Computed values

## Fr2AgNiF6 (I4/mmm)
r²SCAN+U results
hole effective mass in the ab plane: 3.4 m_0
hole effective mass along the c axis: 0.82 m_0

## K2TiF5 (Pnma)
r²SCAN+U results
m_h* along b: 4.5 m_0

## K4MgH6 (P4/mnc)
r2SCAN results
hole effective mass in the ab plane: 8.1 m_0
hole effective mass along the c axis: 1.8 m_0

## Cs6H2ClF3 (C2/m)
r²SCAN+rVV10 results
m_h* along b: 9.0 m_0
hole effective mass m_h* at 5° from [001]: 28 m_0

## Fr4HBr3 (Cmmm)
r²SCAN+rVV10 results
hole effective mass along the c axis: 4.0 m_0
m_h* along b: 11 m_0
hole mass along the a-axis: 26 m_0

## CsNaSnF6 (Pbcn)
r2SCAN results
hole effective mass along the c axis: 38 m_0

## Cs3SnPSe7 (P-1)
r²SCAN+rVV10 results
hole effective mass at 14° from [1−11]: 8.0 m_0
m_h* (4° from a): 40 m_0

## CsKTl2Cl4 (P2/m)
r²SCAN+rVV10 results
m_h* along b: 1.7 m_0
hole effective mass at 10° from [101]: 1.7 m_0
hole effective mass at 9° from [10−1]: 2.1 m_0

## ordered Hg0.5Cd0.5Cl2 (C2/m)
r²SCAN+rVV10 results
m_h* along b: 1.2 m_0
m_h* (13° from a): 2.0 m_0
hole effective mass at 13 degrees from the direction perpendicular to the ab plane: 7.6 m_0

## Cs3NaOs2O9 (P63/mmc)
r2SCAN results
hole effective mass along the c axis: 3.8 m_0

## CuScCl4 (C2/c)
r²SCAN+rVV10 results
m_h* (11° from a): 2.8 m_0
hole effective mass at 11 degrees from the direction perpendicular to the ab plane: 4.3 m_0
m_h* along b: 16 m_0

## C16H16N4O3 (P-1)
r²SCAN+rVV10 results
m_h* (5° from a): 11 m_0

## Na2PbVCl8 (P2/m)
r²SCAN+U+rVV10 results
hole effective mass along [101]: 0.41 m_0
m_h* along b: 0.84 m_0
hole effective mass at 2° from [10−1]: 33 m_0

## TlPrTe2 (R-3m)
r²SCAN+rVV10 results
hole effective mass in the ab plane: 0.24 m_0
hole effective mass along the c axis: 0.20 m_0

## RbAgMnSe2 (Cmme)
r²SCAN+rVV10 results
hole mass along the a-axis: 1.2 m_0
m_h* along b: 2.6 m_0
hole effective mass along the c axis: 3.3 m_0

## HoScS3 (Pnma)
r2SCAN results
m_h* along b: 0.29 m_0
hole effective mass along the c axis: 1.4 m_0
hole mass along the a-axis: 2.1 m_0

## Li4CrO5 (C2/c)
r2SCAN results
m_h* (20° from a): 1.3 m_0
m_h* along b: 4.5 m_0
hole effective mass at 20 degrees from the direction perpendicular to the ab plane: 6.8 m_0

## BaRuO4Br (C2/m)
r2SCAN results
hole effective mass along the c axis: 1.2 m_0
m_h* along b: 47 m_0

## Cs2K3PuO6 (C2/m)
r2SCAN results
m_h* along b: 4.6 m_0
effective mass of holes at 9° to the bc-plane normal: 6.3 m_0
hole effective mass m_h* at 9° from [001]: 17 m_0

## Cs2PuS3 (P21/m)
r²SCAN+rVV10 results
m_h* along b: 0.66 m_0
hole effective mass at 19° from [101]: 5.5 m_0
hole effective mass at 4° from [10−1]: 7.3 m_0

## SrHfO3 (Imma)
r2SCAN results
hole mass along the a-axis: 1.8 m_0
hole effective mass along the c axis: 1.8 m_0
m_h* along b: 6.8 m_0

## LiBiW2O8 (P2/c)
r2SCAN results
hole effective mass at 4 degrees from the direction perpendicular to the ab plane: 0.40 m_0
m_h* (4° from a): 0.82 m_0
m_h* along b: 1.1 m_0

## C11H17N3O3 (Pc)
r²SCAN+rVV10 results
hole effective mass m_h* at 14° from [001]: 2.6 m_0
effective mass of holes at 14° to the bc-plane normal: 5.5 m_0

## Ti2IBrCl2 (Pmn2_1)
r²SCAN+U+rVV10 results
m_h* along b: 6.3 m_0
hole mass along the a-axis: 7.8 m_0